1. Pb₂Cs₂BrCl₅ (Cm): r²SCAN unit cell volume (20 atoms) 701.4 Å³
2. Hg₂Cd₂STe₃ (R3m): PET-MAD-S 1.6 (machine-learned potential) volume of the unit cell (hexagonal axes, 24 atoms) 789.7 Å³, volume per atom 32.90 Å³
3. CsTcF₆ (cesium technetium fluoride) (Fm3̄m): r²SCAN unit cell volume (32 atoms) 930.4 Å³
4. AgAsCO (P2₁/m): r²SCAN+D3(BJ) unit-cell volume 163.4 Å³, number of atoms in the cell 8, volume per atom 20.42 Å³
5. In₃NPAs (P3m1): PBE unit cell volume 283.6 Å³, number of atoms in the cell 12
6. CaHe₂TiF₆ (Fm3̄m): PET-MAD-S 1.6 (machine-learned potential) cell volume 572.9 Å³, number of atoms in the cell 40
7. Sc₂SnSb (scandium tin antimonide) (R3̄m): optB86b-vdW unit-cell volume (hexagonal axes) 299.0 Å³, number of atoms in the cell 12
8. GaIn3Sb3As (Pmm2): r²SCAN unit cell volume (8 atoms) 254.7 Å³
9. 4H-Cu: r²SCAN unit cell volume (4 atoms) 45.76 Å³
10. hexagonal diamond Si (P6₃/mmc): r²SCAN cell volume V (4 atoms) 80.66 Å³
11. ZnGa₂S₄ (zinc gallium sulfide) (P1): PET-MAD-S 1.6 (machine-learned potential) unit-cell volume 292.7 Å³, number of atoms in the cell 14
12. Hf₅TaN₆ (hafnium tantalum nitride) (C2/m): r²SCAN volume of the unit cell (24 atoms) 274.1 Å³
13. Ti3Sb (Cmcm): LDA volume of the conventional unit cell (Z = 4) 265.3 Å³, volume per atom 16.58 Å³
14. Sn₇C (tin carbide) (P3m1): PBEsol unit cell volume (Z = 1) 238.2 Å³
15. La-Ir-In compound La₂IrIn₈ (P4/mmm): PET-MAD-S 1.6 (machine-learned potential) volume of the conventional unit cell (Z = 1) 274.2 Å³
16. Ta₂NbGe₆ (tantalum niobium germanide) (C222): PBEsol cell volume 285.2 Å³, number of formula units Z 2
17. MgSc₂O (magnesium scandium oxide) (R3̄m): HSE12s unit-cell volume (hexagonal axes) 205.7 Å³, number of atoms in the cell 12, volume per atom 17.15 Å³
18. TiVO₄ (titanium vanadium oxide) (Pnc2): r²SCAN cell volume (Z = 2) 119.5 Å³
19. SnO₂ (tin oxide) (Pccn): r²SCAN unit cell volume (24 atoms) 433.4 Å³
20. B₄N₃P (Pmm2): PBE+D3(BJ) unit cell volume (8 atoms) 84.26 Å³, volume per atom 10.53 Å³
21. VCuLi₂Se₂S₂ (Pmn2₁): r²SCAN volume of the conventional unit cell 335.5 Å³, number of formula units Z 2
22. NaSn2As2 (R-3m): PET-OMat-S (machine-learned potential) cell volume V (hexagonal axes) 403.2 Å³, number of atoms in the cell 15
23. PbRu₂O₆ (lead ruthenium oxide) (P3̄1m): SevenNet-l3i5 (machine-learned potential) volume of the conventional unit cell 125.6 Å³, number of atoms in the cell 9
24. La-Co-Ni-Zn compound La₂CoNi₇Zn₂ (P6̄m2): PBEsol unit cell volume 171.0 Å³, number of atoms in the cell 12
25. Ti-Nb-Al compound TiNbAl₄ (Amm2): HSE06 volume of the conventional unit cell 189.7 Å³, number of formula units Z 2, volume per atom 15.80 Å³
26. HfZrSe₄ (hafnium zirconium selenide) (P4/nbm): PBEsol unit cell volume (12 atoms) 277.4 Å³
27. NbZrN₂ (niobium zirconium nitride) (P6̄m2): PBEsol volume of the conventional unit cell 44.20 Å³, number of atoms in the cell 4, volume per atom 11.05 Å³
28. SrNbNO2 (P4mm): MACE-MPA-0 (machine-learned potential) (remark: doubtful: it relaxed to a cell whose proportions differ from the given one's by over 8%) cell volume (5 atoms) 70.29 Å³
29. RbNa4I5 (C2/m): r²SCAN+rVV10 unit cell volume 716.0 Å³, number of atoms in the cell 20
30. SnVS₃Te (P3m1): r²SCAN+rVV10 conventional cell volume 132.8 Å³, number of atoms in the cell 6
31. ZrO(SO4) (Cmcm): r²SCAN+D4 cell volume (28 atoms) 458.1 Å³
32. ZnAu₂AsS₄ (I4̄2m): SG4 conventional cell volume 341.0 Å³, number of formula units Z 2